amorphous Zr31Cu27Mo26N16 (at.%)
functional: r2SCAN
remark: a learned potential made the glass
states at Fermi level: 0.59 per eV per atom
bare Sommerfeld coefficient: 1.7 ×10⁻⁴ k_B/K per atom

amorphous W56Cu39P5
functional: r2SCAN
remark: a learned potential made the glass; some cells are partly ordered
states at Fermi level: 0.54 per eV per atom
bare Sommerfeld coefficient: 1.6 ×10⁻⁴ k_B/K per atom

Tb (Im-3m)
functional: r2SCAN
states at Fermi level: 2.19 per eV per atom
unenhanced Sommerfeld coefficient: 5.17 mJ/(mol K²)
density: 8.13 g/cm³
experimental value: density = 7.82 g/cm³ (β, body-centered cubic, 1562 K); Tb (P63/mmc): Sommerfeld coefficient = 4.3 mJ/(mol K²)

amorphous W50Mo31Si19
functional: r2SCAN
remark: a learned potential made the glass
states at Fermi level: 0.62 per eV per atom
bare Sommerfeld coefficient: 1.8 ×10⁻⁴ k_B/K per atom

Sm2Pd2Pb (P4/mbm)
functional: r2SCAN
remark: 4f levels left out
states at Fermi level: 0.53 per eV per atom
unenhanced Sommerfeld coefficient: 6.25 mJ/(mol K²)
density: 10.25 g/cm³
states at Fermi level with spin-orbit coupling: 0.53 per eV per atom

amorphous Ni66Hf28Si6
functional: r2SCAN
remark: a learned potential made the glass
states at Fermi level: 0.63 per eV per atom
bare Sommerfeld coefficient: 1.8 ×10⁻⁴ k_B/K per atom